Calculated properties

- CaGe4O9 (C2), N on O's site, site 2a at 0 0.23 0: HSE06 (0/-1) acceptor level above the valence band 2.46 eV, (0/-1) acceptor level below the conduction band 2.70 eV
- Ag (111) coating on antifluorite-type Na2O (111): r2SCAN+rVV10 (remark: this method failed a lab check: a work of adhesion's change between two substrates) ideal work of separation 0.510 J/m², effective work of adhesion min(W_sep, 2γ_metal) 0.512 J/m², Young–Dupré contact angle 126 degrees